PBEsol predicts that MgCd2Te3 (C2) has a cell volume V (12 atoms) of 360.5 Å³ and a volume per atom of 30.04 Å³.

PET-OMat-S+D3(BJ) (machine-learned potential) gives 15R-ZnS (R3m) a cell volume V (hexagonal axes, 30 atoms) of 584.0 Å³.

PET-OMat-S (machine-learned potential) gives Cs2Pb2Br3Cl3 (Cm) a cell volume V of 764.2 Å³ and a number of formula units Z of 2.

PET-OMAD-S (machine-learned potential) predicts that Mg2ZnHgSeTe3 (Pm) has a cell volume of 244.6 Å³ and a number of atoms in the cell of 8.

GFN1-xTB (tight binding) gives GeSi2N4 (R3m) a unit cell volume (hexagonal axes) of 396.8 Å³ and a number of formula units Z of 6.

r2SCAN predicts that Sc11Os4 (Fm-3m) has a cell volume V (Z = 8) of 2370 Å³.

r2SCAN predicts that Th2Pd6Ge (Fm-3m) has a conventional cell volume of 686.5 Å³ and a number of formula units Z of 4.

r2SCAN gives Na2BaHfF8 (P2/m) a unit cell volume (Z = 1) of 188.8 Å³ and a volume per atom of 15.73 Å³.

r2SCAN+rVV10 gives silver perrhenate (AgReO4) (I41/a) a cell volume V of 323.3 Å³, a number of formula units Z of 4 and a volume per atom of 13.47 Å³.

PET-MAD-S 1.6 (machine-learned potential) predicts that Y2Rh4AlGa3 (Amm2) has a cell volume V of 351.3 Å³ and a number of formula units Z of 2.

r2SCAN gives W2CoP3 (C2/m) a unit cell volume of 333.4 Å³ and a number of atoms in the cell of 24.

r2SCAN predicts that Eu3MoO6 (R-3) has a volume of the unit cell (hexagonal axes, Z = 6) of 904.8 Å³.